DFT results

## monoclinic Ba2Ir2Al7Cd (space group P2/m)
PBEsol results
N(E) within ~0.4 eV of E_F: 0.445 states/eV per atom

## NaCl-type molybdenum mononitride
PBEsol+SOC results
N(E) within ~0.4 eV of E_F: 0.791 states/eV per atom

## rhombohedral CuSn2SeS3 (space group R-3m)
HSE06 results
N(E) within ~0.4 eV of E_F: 0.314 states/eV per atom

## BaSr3Zn2 (space group P4mm), Zr substituting for Sr (13-fold site), 1 in 12
HSE06 results
N(E) within ~0.4 eV of E_F: 0.714 states/eV per atom

## trigonal Sn2Ti2S3Te5 (space group P3m1)
optB88-vdW results
N(E) within ~0.4 eV of E_F: 0.658 states/eV per atom

## Sc4MoAl3 (space group I4/mmm), Ti substituting for Sc, 5% Ti
HSE03 results
remark: doubtful: the average over energy may be far from the value at the Fermi level itself, and can even change the other way
N(E) within ~0.4 eV of E_F: 0.395 states/eV per atom

## TaMnSe5 (space group P21/m), spins alternating (010) planes
rVV10 results
N(E) within ~0.4 eV of E_F: 0.370 states/eV per atom
highest spin moment of any atom: 3.227 μB
energy relative to the FM-initialized state: -26.06 meV per Mn atom

## trigonal IrCo8Ni3 (space group P3m1), Mn replacing Ni (MnNi) (site 3 of 3), x_Mn = 11.1%
PBEsol results
N(E) within ~0.4 eV of E_F: 1.123 states/eV per atom
spin polarization near the Fermi level: -36.63 %
total spin magnetic moment of the cell: 47.45 μB
highest spin moment of any atom: 2.934 μB

## Ir6Zn3Al2Ga (space group Immm)
MS-PBEl results
N(E) within ~0.4 eV of E_F: 0.324 states/eV per atom

## tetragonal Y6Co4AgAu (space group I4/mmm)
PBEsol+SOC results
N(E) within ~0.4 eV of E_F: 0.675 states/eV per atom
highest spin moment of any atom: 0.603 μB
maximum absolute local orbital moment: 0.051 μB

## SrPtGa6 (space group P4/mmm)
PBEsol results
N(E) within ~0.4 eV of E_F: 0.293 states/eV per atom

## trigonal Sn5Te7 (space group P-3m1)
r²SCAN+rVV10 results
N(E) within ~0.4 eV of E_F: 0.491 states/eV per atom

## trigonal PdTeSe (space group P-3m1), superlattice with a 2 + 2 repeat
mBEEF results
N(E) within ~0.4 eV of E_F: 0.420 states/eV per atom

## monoclinic Fe8Al2Si (space group C2/m), opposite spins on successive (010) layers
PBEsol results
N(E) within ~0.4 eV of E_F: 1.185 states/eV per atom
highest spin moment of any atom: 1.747 μB
ΔE relative to the FM-initialized calculation: 102.4 meV per Fe atom

## rhombohedral Pb2Si5C4Ge3 (space group R3m), at p = 1 GPa
rMS-RPBEl results
N(E) within ~0.4 eV of E_F: 0.186 states/eV per atom

## trigonal U2AsN2 (space group P-3m1), Si replacing As (SiAs), x_Si = 16.7%
AM05+SOC results
N(E) within ~0.4 eV of E_F: 1.436 states/eV per atom
total spin magnetic moment of the cell: 11.39 μB
highest spin moment of any atom: 0.953 μB
maximum absolute local orbital moment: 1.518 μB